First-principles data

Sr₆BiAl(BO₃)₆ in #148 by HSE06 -> optical permittivity ε_opt 3.08, refractive index n 1.75, double refraction 0.044, reflectance R (hν < E_g) 0.075, electronic polarizability 38.6 Å³ per formula unit
iron chromium fluoride (FeCrF₆) in #148 by r²SCAN+U and HSE06 -> optical permittivity ε_opt 2.63, ε_ion 4.10, refractive index n 1.62, double refraction 0.028, reflectance R (hν < E_g) 0.056, electronic polarizability 8.10 Å³ per formula unit